Simulation summary

DFT (r2SCAN) predicts that Zr4NbTe4 (#87) has an elastic shear modulus of 25.0 GPa, an elastic modulus of 66.8 GPa, a Poisson ratio of 0.34, a density of 7.18 g/cm³, an inverse volume compressibility of 68.9 GPa and a universal anisotropy of 8.0.
r2SCAN+rVV10 predicts that La2Pt2Te (#127) has an interband imaginary permittivity ε″ at 3 eV of 16 and an interband imaginary permittivity ε″ at 5 eV of 9.4.
DFT (r2SCAN) gives neutral interstitial O in LaCuO3 (#74) (40 atoms/cell) a largest host-atom relaxation distance of 0.394 Å.
DFT (r2SCAN) gives TaVW4 (#123) a N(EF) with SOC of 0.46 per eV per atom and an E_coh (SOC) of 7.18 eV atom⁻¹.
r2SCANh gives InGa2AlSbAs3 (Amm2) (remark: doubtful: it includes the strain energy of another functional's geometry) a formation energy referenced to the Amm2 phases of InGa2AlSb4 and InGa2AlAs4 of 47.85 meV/atom.
DFT (r2SCAN) gives MgFe4Rh5 (P4/mmm) (remark: metallic, and in good metals electrons carry most of the heat) a bulk-to-shear modulus ratio of 1.94, a longitudinal sound velocity vL of 5.85 km/s, a shear sound velocity of 3.23 km/s, an average acoustic velocity of 3.60 km/s, a Debye temperature (ΘD) of 448 K and a κph,min of 1.2 W/(m K).
r2SCAN+rVV10 predicts that C24H24B2O6 (#2) has a formation energy relative to the convex hull of 208 meV/atom, an atomisation energy per atom of 5.14 eV atom⁻¹ and a density of 1.45 g/cm³.
DFT (r2SCAN) predicts that Cu2HgSiTeS3 (#8) has a first-order pressure coefficient of the electronic gap of 37.0 meV/GPa, a theoretical hydrostatic deformation potential of the gap (dE_g/dlnV) of -2.55 eV, a theoretical logarithmic volume derivative of the minimum direct bandgap of -2.45 eV and an inverse volume compressibility of 68.7 GPa.
r2SCAN with HSE06 band edges gives a crystalline Mo3Ta electrode on a-ZrO2, interfacial oxygen 4.5 nm⁻² (remark: a learned potential made the glass; doubtful) a p-type Schottky barrier of 3.924 eV.
r2SCAN+rVV10 predicts that LaAuAl (#12) (remark: doubtful: it includes the strain energy of another functional's geometry) has a formation energy of -0.7 eV atom⁻¹.
DFT (r2SCAN) predicts that LaMoO4Cl (#12) has a hole effective mass along the c axis of 0.73 m_e.
DFT (r2SCAN) predicts that ErCu3O2(SeO3)2Cl (#59) (300 K) has a median mean free path of heat-carrying phonons of 2.5 nm, a thermal-conductivity-weighted median phonon group velocity of 1.8 km/s and a median phonon lifetime (heat-carrying modes) of 1.6 ps.
r2SCAN+rVV10 predicts that C5H5BrN2 (P21/c) has a theoretical energy band gap of 3.3 eV.
HSE06+SOC gives holes in ZnGeAsP (Cc) a thermopower at 600 K for a doping level of 1e+18 cm⁻³ of 561 μV K⁻¹, a thermopower at 600 K for a doping level of 1e+19 cm⁻³ of 368 μV K⁻¹, a thermopower at 600 K for a doping level of 1e+20 cm⁻³ of 198 μV K⁻¹ and a thermopower at 600 K for a doping level of 1e+21 cm⁻³ of 78 μV K⁻¹.
DFT (r2SCAN) predicts that RaSc2F8 (#5) has a conduction-band effective mass of 12.00 m_e.
DFT (r2SCAN) gives Zr9Zn4O3 (#194) a formation energy of -1.3 eV atom⁻¹.